Computed values

Ba₂OF₂ [No. 132] / r2SCAN shifted to the HSE06 gap / lowest photon energy with direct absorption coefficient α_dir ≥ 1 μm⁻¹: 3.70 eV / calculated absorption onset relative to the band gap: 0.09 eV / lowest photon energy with direct absorption coefficient α_dir ≥ 10 μm⁻¹: 4.34 eV / absorption coefficient at 589 nm from direct transitions: 0.00 per μm / maximum theoretical PV efficiency for a 0.5-micrometer-thick absorber (direct absorption only): 0.5 %
Zr₂Ti₂Co₂Ga₅ [No. 10] / r²SCAN / B0: 121 GPa